DFT (PBEsol) gives WTl3O3F3 (space group R3, #146) a unit cell volume (hexagonal axes, 30 atoms) of 547.8 Å³.
MACE-MPA-0 (machine-learned potential) predicts that PtSn4-type Sn4Ir has a unit cell volume of 472.2 Å³, a number of formula units Z of 4 and a volume per atom of 23.61 Å³.
MACE-MPA-0 (machine-learned potential) gives ScPdCuZn (space group F-43m) a unit cell volume of 252.0 Å³ and a number of atoms in the cell of 16.
Stillinger-Weber (force field) gives ordered Cd0.8Zn0.2Se0.2Te0.8 (space group I-4m2, #119) a unit cell volume (20 atoms) of 629.9 Å³.
DFT-LDA gives ordered Hf0.75Zr0.25S1.25Se0.75 (space group Pm, #6) a unit cell volume (12 atoms) of 257.5 Å³.
r2SCAN+rVV10 gives YbOBr (space group P4/nmm, #129) a unit cell volume of 116.8 Å³ and a number of formula units Z of 2.
r2SCAN+D4 gives SiPH6I (space group R3m, #160) a unit cell volume (hexagonal axes) of 496.0 Å³ and a number of formula units Z of 3.
DFT (PBEsol) predicts that NaTl-type ZnLi (remark: doubtful) has a unit cell volume (16 atoms) of 222.5 Å³.
r2SCAN+U predicts that NiMn4O8 (space group C2/m) has a unit cell volume (26 atoms) of 283.4 Å³.
r2SCAN meta-GGA predicts that ZrCaF6 (space group P42/m, #84) has a unit cell volume of 204.2 Å³, a number of atoms in the cell of 16 and a volume per atom of 12.76 Å³.
PET-OMat-S (machine-learned potential) gives Al9CoRuMo (space group R3, #146) a unit cell volume (hexagonal axes) of 529.2 Å³ and a number of formula units Z of 3.
DFT (PBEsol) predicts that Ga5Ba4LiSe12 (space group P-421c, #114) has a unit cell volume (44 atoms) of 1191 Å³.
optB88-vdW predicts that ordoñezite (ZnSb2O6) has a unit cell volume (18 atoms) of 210.8 Å³.
r2SCAN meta-GGA predicts that Sr3CoC3N3 (space group P63/m, #176) has a unit cell volume of 351.6 Å³ and a number of atoms in the cell of 20.
r2SCAN+SOC gives Zn4Au2Sc3 (space group C2/m, #12) a unit cell volume (18 atoms) of 315.0 Å³ and a volume per atom of 17.50 Å³.
MACE-MPA-0 (machine-learned potential) predicts that GaAlPt6 (space group I-42m, #121) has a unit cell volume of 243.9 Å³ and a number of formula units Z of 2.